{"formula": "Cs₂PbClF₃", "sg": "I4mm", "xc": "GGA-PBEsol", "unit-cell volume [Å³]": 396.6, "number of formula units Z": 2}
{"formula": "RbNaO₈Br₂", "sg": "R3m", "xc": "PBE+D3(BJ)", "unit-cell volume (hexagonal axes) [Å³]": 757.6, "number of formula units Z": 3}
{"formula": "TlCu6Pd25S14", "sg": "Cm", "xc": "r²SCAN", "unit-cell volume (92 atoms) [Å³]": 1437}
{"formula": "Ti3Sn", "sg": "Pm-3m", "xc": "LDA", "unit-cell volume (Z = 1) [Å³]": 67.78, "volume per atom [Å³]": 16.94}
{"formula": "CaMnF5", "sg": "C2/c", "xc": "r2SCAN+U", "unit-cell volume [Å³]": 406.0, "number of formula units Z": 4, "volume per atom [Å³]": 14.50}
{"formula": "Y₂RuCo₃", "sg": "R3̄m", "xc": "PET-OMat-S (machine-learned potential)", "unit-cell volume (hexagonal axes, Z = 3) [Å³]": 286.7}
{"formula": "K2CdGeS4", "sg": "I-4", "xc": "HSE", "unit-cell volume [Å³]": 441.5, "number of atoms in the cell": 16, "volume per atom [Å³]": 27.59}
{"formula": "Nb₅C₂N₃", "sg": "R3̄m", "xc": "rSCAN", "unit-cell volume (hexagonal axes) [Å³]": 327.9, "number of atoms in the cell": 30}